Formula; Symmetry; Theory; DOS at EF [per eV per atom]
Y₂Ni₃PdSi₄; P-4m2; DFT (r2SCAN); 0.46
Y₆TeSe₂S₃; C2/m; DFT (r2SCAN); 0.32
Y6GeC2Se3; C2/m; DFT (r2SCAN); 0.093
Y6AlBi2; P-62m; r2SCAN+rVV10; 0.70
CsCe₂Se₆; Immm; r2SCAN+rVV10; 0.57
Y₃Co₂Si₃; Cmcm; DFT (r2SCAN); 0.32
Ti6C3O2; C2/m; DFT (r2SCAN); 0.31
Zr₄TaGa₃; I4/mcm; DFT (r2SCAN); 0.65
NiAuF; Cmc2₁; DFT (r2SCAN); 0.31
CuCoIrO6; P-1; r2SCAN+U; 0.45
VCrMn; P4mm; DFT (r2SCAN); 0.46
LuPdGa; Pnma; DFT (r2SCAN); 0.50
TbCu₄Au; F-43m; DFT (r2SCAN); 0.51
Mn₂Pd₈In; C2/m; DFT (r2SCAN); 0.30
TiRh₂; Cmmm; DFT (r2SCAN); 0.67
LaNb₂N₃; Immm; DFT (r2SCAN); 0.39
MgZrSb2; Imm2; r2SCAN+rVV10; 0.22
Hf6PdGa2; P-62m; DFT (r2SCAN); 0.73
La₂ScRh₃Sb₄; P-4m2; DFT (r2SCAN); 0.44
Mg4PdPt15; P4/mmm; DFT (r2SCAN); 0.84
V₃CrPt₁₂; P4/mmm; DFT (r2SCAN); 0.96
FeNb₂Se₄; C2/m; DFT (r2SCAN); 0.30
Sr₃Pd₇Sb₂; P2/m; DFT (r2SCAN); 0.36
SrPtGa₃; I4mm; DFT (r2SCAN); 0.39